CuInAlTe4 (P21); r²SCAN+rVV10; V/N 30.9 A^3/atom